Calculated properties

1. Pr2SnS5 [Pbam], at 300 K: r²SCAN third-order force as a percentage of the second-order force for classical thermal displacements 17, percent of heat-carrying phonon scattering due to four-phonon processes 15, wave-like tunneling share of κ$_L$ in percent 10
2. α-platinum(IV) oxide [No. 164], at T = 600 K: r2SCAN+rVV10 third-order force as a percentage of the second-order force for classical thermal displacements 15, percent of heat-carrying phonon scattering due to four-phonon processes 10, wave-like tunneling share of κ$_L$ in percent 0.00
3. DySI [Pmmn], at 300 K: r2SCAN+rVV10 third-order force as a percentage of the second-order force for classical thermal displacements 19, percent of heat-carrying phonon scattering due to four-phonon processes 23, wave-like tunneling share of κ$_L$ in percent 3
4. AgCl6Ir [C2, No. 5], at 300 K: r2SCAN+rVV10 third-order force as a percentage of the second-order force for classical thermal displacements 19, percent of heat-carrying phonon scattering due to four-phonon processes 12, wave-like tunneling share of κ$_L$ in percent 10